Calculated properties

We ran HSEsol on Ca2 Li1 Na1 P1 Sb1 [Pm, #6] and found that its bulk modulus is 36 GPa.
When K2SnSeTe [P21/m] (+1.5% uniaxial strain along [010]) is calculated with DFT (PBEsol), the energy relative to the unstrained cell is 0.795 meV/atom and the uniaxial stress, positive in tension is 0.492 GPa.
We ran r2SCAN+rVV10 on amorphous Ta56Ge33Ti11 oxide (remark: a learned potential made the glass) and found that its density is 6.043 g/cm³, its Young's modulus is 88.958 GPa, its mean coordination of the cations is 5.131, its mean bond length is 1.890 Å and its formation energy is -2.646 eV/atom.
When Cs1 Na1 O4 Tc1 [I-4, #82] is calculated with HSE06 hybrid DFT, the calculated band gap is 2.10 eV.
We ran r2SCAN meta-GGA on Ag1 F6 Rb1 Tc1 [P-31c, #163] and found that its electron mass (in the ab plane) is 15 m_e and its electron mass (along c) is 15 m_e.
We ran r2SCAN meta-GGA on Au1 Pt1 Zn1 [P2/m, #10] and found that its mean Bader basin volume (Pt) is 18.5 Å³, its mean Bader basin volume (Au) is 17.1 Å³ and its mean Bader basin volume (Zn) is 10.6 Å³.
When Mo2 V2 W1 [R-3m, #166] is calculated with PBEsol + spin-orbit coupling, the phonon energy below which half of the resistivity at 77 K lies is 22 meV.
When YFeRu [Imma] is calculated with r2SCAN meta-GGA, the bulk modulus is 130 GPa.